Calculated properties

r²SCAN+rVV10 gives tetragonal SmSF(001) on a cubic InP(100) substrate a W<sub>sep</sub> of 0.30 J/m², a shortest nearest-neighbor distance across the interface of 2.93 angstrom and an interface dipole potential step ΔV of 0.26 eV.

r²SCAN gives In<sub>3</sub>(PO<sub>4</sub>)<sub>2</sub> (I-43d) a n(In 5s) per atom summed over filled states of 0.9, a centre of gravity of the occupied In 5s states with respect to the top of the valence band of -3.83 eV, a n(In 5p) per atom summed over filled states of 1.0, a centre of gravity of the occupied In 5p states with respect to the top of the valence band of -3.46 eV, a n(P 3p) per atom summed over filled states of 1.0 and a centre of gravity of the occupied P 3p states with respect to the top of the valence band of -5.69 eV.

r²SCAN+rVV10 gives CuHgH<sub>2</sub>F<sub>8</sub> (P-1) a theoretical energy gap including spin-orbit interaction of 0.00 eV.

r²SCAN predicts that Tl<sub>2</sub>ZrW<sub>3</sub>O<sub>12</sub> (C2) has a n(W 5d) per atom summed over filled states of 3.1, a centre of gravity of the occupied W 5d states with respect to the top of the valence band of -4.04 eV, a n(O 2p) per atom summed over filled states of 4.8 and a centre of gravity of the occupied O 2p states with respect to the top of the valence band of -2.23 eV.

r²SCAN+rVV10 predicts that WSi2N4 on SnS2 has an interlayer binding energy of 16.19 meV Å⁻², an interlayer spacing of 3.375 angstrom and a potential step due to the interface dipole of -0.105 eV.

r²SCAN gives Y<sub>2</sub>ScP<sub>3</sub> (P-3m1) an ω<sub>p</sub> of 2.08 eV, a Fermi velocity v<sub>F</sub> (rms) of 6.42 ×10⁵ m/s, a ρ<sub>0</sub> × λ of 74.2 ×10⁻¹⁶ Ω m², a ħω_p,min of 2.07 eV, an ω<sub>p</sub>,max of 2.08 eV and a ρ<sub>0λ</sub> along the best axis of 74.1 ×10⁻¹⁶ Ω m².

r²SCAN gives a (0001) slab of Li<sub>2</sub>MgGa (R-3m) an electron work function of 2.9 eV.

r²SCAN + SOC predicts that I-copper tungsten sulfide has a thermoelectric power of the undoped crystal parallel to the a axis at 900 K of 425 uV/K and a thermopower S (undoped, c direction, 900 K) of 318 uV/K.

r²SCAN predicts that Mg4HfZn5 (P4/mmm) has a d<sub>NN</sub>(Mg–Zn) of 2.80 angstrom and a d<sub>NN</sub>(Hf–Zn) of 2.86 angstrom.

r²SCAN predicts that Ni<sub>5</sub>Pt<sub>2</sub>Ga<sub>2</sub> (C2/m) has a net spin magnetic moment including spin–orbit interaction of 2.14 μB per formula unit.

HSE06 + SOC predicts that holes in WO(P<sub>2</sub>O<sub>7</sub>) (C2/m) (remark: The holes are so heavy that they may hop rather than move in bands, which the calculation assumes) has a highest power factor normalised by the relaxation time at room temperature of 7.1 ×10¹⁰ W/(m K² s), a highest power factor normalised by the relaxation time at 600 K of 7.5 ×10¹⁰ W/(m K² s) and a highest power factor normalised by the relaxation time at 900 K of 6.9 ×10¹⁰ W/(m K² s).

PBEsol predicts that YAuAgMg (F-43m) has a Debye temperature from elastic wave velocities of 192.4 K.

r²SCAN gives SrZn<sub>2</sub>Ga<sub>2</sub> (I4/mmm) an average QTAIM atomic volume of Sr of 19.0 Å^3, an average QTAIM atomic volume of Zn of 18.5 Å^3 and an average QTAIM atomic volume of Ga of 22.3 Å^3.

HSE06 + SOC predicts that holes in SrCaZnN<sub>2</sub> (I4mm) has a Seebeck coefficient (1e+18 cm⁻³ doping, 600 K) of 692 uV/K, a Seebeck coefficient (1e+19 cm⁻³ doping, 600 K) of 494 uV/K, a Seebeck coefficient (1e+20 cm⁻³ doping, 600 K) of 298 uV/K and a Seebeck coefficient (1e+21 cm⁻³ doping, 600 K) of 115 uV/K.

PBEsol predicts that Ca<sub>3</sub>Cu<sub>2</sub>O<sub>5</sub> (Immm) (remark: without LO-TO splitting) has a maximum zone-center phonon frequency (no LO-TO splitting) of 636 cm^-1.

r²SCAN gives a (112) slab of SrCa<sub>2</sub>LaNiFeNb<sub>2</sub>O<sub>12</sub> (Cc) a surface energy σ of 1.2 J/m².